Computed values

With SCAN, we obtain for BiSr2LiO in No. 123 a unit cell volume (Z = 1) of 119.7 Å³.
Calculations on WS3 in P6/mmm with PET-MAD-S 1.6 (machine-learned potential) yield a unit cell volume of 325.1 Å³ and a number of atoms in the cell of 12.